Crystal, Theory, Remark, Result
amorphous Ta0.7Sc0.3O2.2 on 4H-SiC, r2SCAN with hybrid band edges, a learned potential made the glass, valence-edge offset (hole barrier) 2.20 eV
La3Si/amorphous ZrO2 interface, r2SCAN with HSE06 band edges, a learned potential made the glass; doubtful, p-type SBH 4.353 eV
amorphous Lu0.6Si0.4O1.7 on GaN, r2SCAN with hybrid band edges, a learned potential made the glass, valence-edge offset (hole barrier) 1.288 eV
"largely disordered La/amorphous HfO2 interface, interfacial oxygen 7 nm⁻²", r2SCAN with HSE06 band edges, a learned potential made the glass; doubtful, p-type SBH 4.705 eV
Re3Sr/amorphous Al2O3 interface, r2SCAN with HSE06 band edges, a learned potential made the glass; doubtful, p-type SBH 5.13 eV
Al3Hf/amorphous SiO2 interface, r2SCAN with HSE06 band edges, a learned potential made the glass; doubtful, p-type SBH 5.26 eV
amorphous AlO1.09N0.27 on 4H-SiC, r2SCAN with hybrid band edges, a learned potential made the glass, valence-edge offset (hole barrier) 2.185 eV
amorphous P0.9La0.1O2.4 on GaN, r2SCAN with hybrid band edges, a learned potential made the glass, valence-edge offset (hole barrier) 0.304 eV
TaV/amorphous SiO2 interface, r2SCAN with HSE06 band edges, a learned potential made the glass; doubtful, p-type SBH 5.08 eV
"largely disordered Sc3Ti/amorphous ZrO2 interface, interfacial oxygen 4.5 nm⁻²", r2SCAN with HSE06 band edges, a learned potential made the glass; doubtful, p-type SBH 4.368 eV
"crystalline Ti3WC4/amorphous HfSiO4 interface, interfacial oxygen 4.5 nm⁻²", r2SCAN with HSE06 band edges, a learned potential made the glass; doubtful, p-type SBH 4.702 eV
amorphous Mg2Ta2O7 on GaN, r2SCAN with hybrid band edges, a learned potential made the glass, valence-edge offset (hole barrier) 1.474 eV
largely disordered MgRe on amorphous ZrO2 with 2 O/nm² between them, r2SCAN with HSE06 band edges, a learned potential made the glass; doubtful, p-type SBH 4.355 eV
Nb3Ni/amorphous ZrO2 interface, r2SCAN with HSE06 band edges, a learned potential made the glass; doubtful, p-type SBH 3.87 eV
"crystalline NbAlN2/amorphous HfO2 interface, interfacial oxygen 4.5 nm⁻²", r2SCAN with HSE06 band edges, a learned potential made the glass; doubtful, p-type SBH 3.753 eV
largely disordered Zr3Ni/amorphous HfO2 interface, r2SCAN with HSE06 band edges, a learned potential made the glass; doubtful, p-type SBH 4.401 eV